Calculated properties

Formula & Space group & Functional & T$_{vis}$ of a 10 nm film [%] & Hyperbolic window width [eV] & ⟨ε$_2$^inter⟩ (800–2500 nm) \\
\hline
RbLiTlSe$_2$ & C2/m & r²SCAN+rVV10 & 84 & 1.66 & 0.01 \\